{"compound": "MgSc2Ti", "space_group": "P4/mmm", "method": "SCAN", "volume of the conventional unit cell [Å³]": 87.58, "number of atoms in the cell": 4}
{"compound": "Al2TeSe4", "space_group": "I4/m", "method": "LDA", "volume of the conventional unit cell (Z = 2) [Å³]": 337.4, "volume per atom [Å³]": 24.10}
{"compound": "BaPbBr4", "space_group": "P21/m", "method": "r2SCAN+rVV10", "volume of the conventional unit cell (Z = 2) [Å³]": 382.6}
{"compound": "BaCaCu2P2", "space_group": "P-3m1", "method": "r2SCAN", "volume of the conventional unit cell (6 atoms) [Å³]": 124.0}
{"compound": "BaCu2InSe3S", "space_group": "Cm", "method": "r2SCAN", "volume of the conventional unit cell (Z = 2) [Å³]": 394.1, "volume per atom [Å³]": 24.63}
{"compound": "TiMoMgC", "space_group": "P63mc", "method": "PBEsol", "volume of the conventional unit cell [Å³]": 115.8, "number of atoms in the cell": 8}
{"compound": "Cd31CmPTe23S8", "space_group": "Cm", "method": "r2SCAN+rVV10", "volume of the conventional unit cell [Å³]": 4077, "number of atoms in the cell": 128}
{"compound": "Pb4V2O4(Se2O5)(SeO3)4", "space_group": "Fdd2", "method": "PBEsol", "volume of the conventional unit cell [Å³]": 3981, "number of formula units Z": 8}
{"compound": "SiGe", "space_group": "P63/mmc", "method": "GFN1-xTB (tight binding)", "volume of the conventional unit cell [Å³]": 74.34, "number of formula units Z": 2}
{"compound": "double perovskite Sr2LuBiO6", "method": "PBEsol", "volume of the conventional unit cell [Å³]": 287.4, "number of formula units Z": 2}
{"compound": "chalcopyrite MgSnAs2", "method": "r2SCAN", "volume of the conventional unit cell (16 atoms) [Å³]": 441.9, "volume per atom [Å³]": 27.62}
{"compound": "Cd3SeTe2", "space_group": "P3m1", "method": "PBEsol", "volume of the conventional unit cell [Å³]": 192.5, "number of formula units Z": 1}
{"compound": "Zr2PSe2", "space_group": "C2/m", "method": "vdW-DF3-opt1", "volume of the conventional unit cell [Å³]": 218.1, "number of formula units Z": 2}
{"compound": "Ag5CuSn6", "space_group": "P-3m1", "method": "PBE+D3(BJ)", "volume of the conventional unit cell (Z = 1) [Å³]": 263.4}
{"compound": "Hf2TiMo9", "space_group": "Immm", "method": "PET-MAD-S 1.6 (machine-learned potential)", "volume of the conventional unit cell (24 atoms) [Å³]": 396.6}
{"compound": "CsCl-type CaTl", "space_group": "Pm-3m", "method": "LDA", "volume of the conventional unit cell [Å³]": 53.70, "number of formula units Z": 1, "volume per atom [Å³]": 26.85}